DFT results

Task: estimate the r²SCAN+rVV10 result for As2 Ba3 Pd1 (Pnma).
Answer: unit cell volume 750.5 Å³ and number of atoms in the cell 24